{"compound": "LiNa₃H₄S₄", "space_group": "P1, no. 1", "method": "EV93", "remark": "doubtful", "m_h* (harmonic average over directions) [m₀]": 1.903}
{"compound": "alpha′-digallium trisulfide", "space_group": "Cc, no. 9", "system": "strained +3.38% in shear between [001] and [010]", "method": "DFT-LDA", "m_h* (harmonic average over directions) [m₀]": 0.769}
{"compound": "C₂F₆Hg₂O₆S₂", "space_group": "P1̄, no. 2", "system": "at p = 6 GPa", "method": "DFT-LDA", "m_h* (harmonic average over directions) [m₀]": 4.994}
{"compound": "CdPb₅SeTe₅", "space_group": "P3m1, no. 156", "method": "SCAN+rVV10", "m_h* (harmonic average over directions) [m₀]": 0.235}